As₄CdIn₄Se(112̄0) surface in R3m, 8.6-Å-thick slab by r2SCAN+rVV10 => surface electron affinity 4.07 eV
BaMo2TeO9 in P21, (001) surface, ending in O over Te, from the bulk band edges by r²SCAN => surface electron affinity 4.99 eV
La2S3 in Pnma, (101) surface, ending in La (out of LaS) over S (out of LaS) and S, from the bulk band edges by r2SCAN+rVV10 => surface electron affinity 3.48 eV
Mo₂S₄Se₂W(0001) surface in P3m1, Se termination above Mo, Se, S and W, from the bulk band edges by HSE06 => surface electron affinity 4.43 eV
Zr2NiS4 in Cm, (010) surface, 9.1 Å film by LDA => surface electron affinity 4.52 eV
ordered CuGaTe₀.₅S₁.₅(001) surface in C2, Cu termination above Te, from the bulk band edges by HSE06 => surface electron affinity 3.73 eV
S₂Sb₂Se(010) surface in Pnma, S2Sb2Se termination above S2Sb2Se, from the bulk band edges by HSE06 => surface electron affinity 3.93 eV
CdMg₂S₃(132) surface in Fdd2, CdMg2S3 termination above CdMg2S3, from the bulk band edges by HSE06 => surface electron affinity 3.47 eV